First-principles data

Q: What does r2SCAN with spin–orbit coupling give for YBe₃P₃ (#148)?
A: The SOC-induced valence-band spin splitting is 0.00 meV, the k-linear spin-splitting coefficient of the valence band is 0.00 eV Å, the CB spin splitting is 0.00 meV and the spin-splitting strength α in the conduction band is 0.00 eV Å.

Q: What does SCAN+rVV10 give for VIr2Zn (P4/mmm)?
A: The formation energy from the elements is -0.50 eV/atom.

Q: What does r2SCAN+rVV10 give for Sn3AsSCl (P21/m)?
A: The N(E_F) including spin-orbit coupling is 0.007 per eV per atom.

Q: What does PBEsol, with independent particles give for BaHgSn (#194) (gap: HSE06, wavelength: 248, period: 100, width: 30, height: 150)?
A: The film refractive index at 248 nm is 1.49 and the film extinction coefficient at 248 nm is 2.15.